formula & symmetry & theory & result \\
\hline
Ti$_4$CoIn$_3$ intermetallic & P4/mmm & DFT (r2SCAN) & volume of the conventional unit cell (8 atoms) 141.0 Å³ \\
chalcopyrite lithium indium ditelluride & - & DFT-PBE & volume of the conventional unit cell 543.0 Å³; number of formula units Z 4 \\
Ag$_2$CdSnSeS$_3$ & Cm & HSE06+D3 & volume of the conventional unit cell 390.4 Å³; number of atoms in the cell 16 \\
rock salt tin(II) selenide & Fm$\bar{3}$m & MS2 & volume of the conventional unit cell 212.9 Å³; number of atoms in the cell 8 \\
HfSc2Au & P4/mmm & MS-B86bl & volume of the conventional unit cell 85.62 Å³; number of formula units Z 1 \\
Na$_2$Cu(AsO$_4$)(CO$_3$) & P2$_1$/m & DFT (r2SCAN) & volume of the conventional unit cell (24 atoms) 306.2 Å³; volume per atom 12.76 Å³ \\
Rb2LiSb & Cmcm & r²SCAN+rVV10 & volume of the conventional unit cell 618.2 Å³; number of formula units Z 4 \\
lithium vanadium fluoride LiVF$_3$ & Cmc2$_1$ & r²SCAN+U & volume of the conventional unit cell 229.0 Å³; number of formula units Z 4 \\
ZrNi$_6$Al intermetallic & P4/mmm & MACE-MPA-0 (machine-learned potential) & volume of the conventional unit cell 98.53 Å³; number of atoms in the cell 8 \\
Na$_4$SrLa$_3$Ta$_2$V$_6$O$_{24}$ & P1 & DFT (r2SCAN) & volume of the conventional unit cell (Z = 1) 459.2 Å³ \\
In$_2$Ga$_4$AsP$_3$BiSb & C2 & MS0 & volume of the conventional unit cell (Z = 2) 614.5 Å³ \\
Sr$_2$AsF & P4/mmm & DFT (r2SCAN) & volume of the conventional unit cell 104.8 Å³; number of formula units Z 1 \\
CsRbAu$_2$Te$_2$Se$_4$ & C2 & OFR2 & volume of the conventional unit cell 636.8 Å³; number of formula units Z 2; volume per atom 31.84 Å³ \\
Mg$_2$IrCu$_3$ intermetallic & R$\bar{3}$m & DFT (LDA) & volume of the conventional unit cell (hexagonal axes) 251.0 Å³; number of formula units Z 3 \\
Sb$_2$S$_3$ (antimony(III) sulfide) & Pnma & MACE-MPA-0+D3(BJ) (machine-learned potential) & volume of the conventional unit cell (Z = 4) 479.6 Å³ \\
Li$_9$Ca$_2$AlNF$_{13}$ & I4/mmm & DFT (r2SCAN) & volume of the conventional unit cell 2895 Å³; number of formula units Z 12; volume per atom 9.280 Å³ \\